Calculated properties

r2SCAN+U run on Co2 Ir1 O9 Sr3 in Cm finished: cell volume V = 363.0 Å³, number of formula units Z = 2, volume per atom = 12.10 Å³
PET-OMAD-S (machine-learned potential) run on Y2ScAl2In3N8 in Cmm2 finished: cell volume = 381.8 Å³, number of formula units Z = 2
DFT (r2SCAN) run on ZrNbIr6 in P4/mmm finished: volume of the unit cell = 121.1 Å³, number of atoms in the cell = 8, volume per atom = 15.14 Å³
DFT (r2SCAN) run on Ca3 Ga4 in Immm finished: unit cell volume (14 atoms) = 346.4 Å³, volume per atom = 24.74 Å³
LAK run on As3 Bi1 Ga4 in P-43m finished: unit cell volume (Z = 1) = 211.0 Å³
DFT (r2SCAN) run on La1 O1 Si1 in C2/m finished: unit cell volume = 242.8 Å³, number of atoms in the cell = 12, volume per atom = 20.23 Å³
MACE-MPA-0 (machine-learned potential) run on Au2 Ca3 Mg2 Sb4 in P-3m1 finished: unit cell volume (Z = 1) = 298.9 Å³
DFT (PBEsol) run on Ba2Sr2SeTe3 in Cmmm finished: unit-cell volume (16 atoms) = 599.3 Å³
mBEEF run on Ba1 Ge2 Zn2 in I4/mmm finished: unit cell volume (10 atoms) = 219.9 Å³
DFT (PBEsol) run on La5 P6 Sc1 in C2/m finished: unit cell volume = 606.1 Å³, number of atoms in the cell = 24, volume per atom = 25.25 Å³
DFT (r2SCAN) run on Ir1 La2 Rh3 Si4 in P-4m2 finished: cell volume V = 176.4 Å³, number of atoms in the cell = 10
DFT (PBEsol) run on Np1 Pd3 in P63/mmc finished: cell volume = 270.4 Å³, number of atoms in the cell = 16
HSE03 run on Ga1 Ni2 Pd1 in P4/mmm (remark: doubtful: it relaxed to a cell whose proportions differ from the given one's by over 8%) finished: unit cell volume = 51.71 Å³, number of formula units Z = 1
DFT (PBE) run on Al1 Bi2 O6 Sc1 in P4/mmm finished: unit cell volume = 122.5 Å³, number of atoms in the cell = 10, volume per atom = 12.25 Å³
PET-OMat-S (machine-learned potential) run on Mn1 Os1 Si2 in P21 finished: unit-cell volume = 101.3 Å³, number of atoms in the cell = 8, volume per atom = 12.67 Å³
DFT (r2SCAN) run on H1 Mo1 S1 in Pm finished: unit cell volume = 92.16 Å³, number of atoms in the cell = 6, volume per atom = 15.36 Å³